DFT results

With r2SCAN+rVV10, we obtain for γ-Sr2GeSe4 (for T = 300 K) a κph ∥ a of 0.62 W/m·K, a lattice thermal conductivity along [010] of 0.58 W/m·K and a phonon thermal conductivity parallel to c of 0.61 W/m·K.

Calculations on beta-DyAl3 with DFT (r2SCAN) yield an average net Bader charge per Dy atom of 1.13 e and an average net Bader charge per Al atom of -0.38 e.

Calculations on EuNpO4 [C2/c] with r2SCAN+U yield an average Bader volume per Eu atom of 14.3 Å3, an average Bader volume per Np atom of 15.0 Å3 and an average Bader volume per O atom of 12.8 Å3.

Calculations on La2Ir4Ge3Si [P-4m2] with DFT (r2SCAN) yield a shear modulus μ of 57.8 GPa, a Young's modulus (Y) of 155 GPa, a Poisson's ratio σ of 0.34, a density ρ of 11.6 g/cc, a bulk modulus (K) of 164 GPa and a Ranganathan–Ostoja-Starzewski anisotropy index of 0.18.

With DFT (r2SCAN), we obtain for MgCrTiS4 [Imma] a density ρ of 3.08 g/cc.

Calculations on α-elemental gadolinium with DFT (r2SCAN) yield an average net Bader charge per Gd atom of 0.00 e.

Calculations on Cs2TlTaO4 [Imm2] with DFT (r2SCAN) (remark: has imaginary modes; without LO-TO splitting) yield a highest-frequency Γ mode without LO–TO splitting of 853 1/cm.

Calculations on AlCo3Ge2 [P6/mmm] with DFT (PBEsol) yield a min. optical phonon freq. at Γ (imag. as negative) of 136.1 1/cm.

Calculations on K2CuInCl6 [Fm-3m] with r2SCAN+SOC yield a SOC-induced valence-band spin splitting of 0.00 meV, a valence-band spin-splitting constant of 0.00 eV Å, a conduction-band spin splitting of 0.00 meV and a spin-splitting strength α in the conduction band of 0.00 eV Å.

With r2SCAN+SOC, we obtain for electron carriers in β-sodium vanadium trioxide [Pnma] (remark: The electrons are so heavy that they may hop rather than move in bands, which the calculation assumes) a max. power factor/τ (T = 300 K) of 19 ×10¹⁰ W/(m K² s), a max. power factor/τ (T = 600 K) of 30 ×10¹⁰ W/(m K² s) and a max. power factor/τ (T = 900 K) of 33 ×10¹⁰ W/(m K² s).

With r2SCAN+U and HSE06, we obtain for Zn2Al3CrO8 [R-3m] a frequency of the highest polar LO mode of 816 1/cm.

In experiments on Ru (cph, P63/mmc), the Young's modulus is 417 GPa. In experiments on Ru (hcp, P63/mmc), the Poisson's ratio is 0.25 (298 K, annealed) and the bulk modulus is 320.8 GPa. In experiments on Ru (hexagonal close packed, P63/mmc), the density is 12.2 g/cm³. In experiments on Ru (hexagonal, P63/mmc), the shear modulus is 170 GPa (293 K). With DFT (r2SCAN), we obtain for Ru [P63/mmc] a shear modulus μ of 201 GPa, a Young's modulus (Y) of 502 GPa, a Poisson's ratio σ of 0.25, a density ρ of 12.4 g/cc, a bulk modulus (K) of 336 GPa and a Ranganathan–Ostoja-Starzewski anisotropy index of 0.06.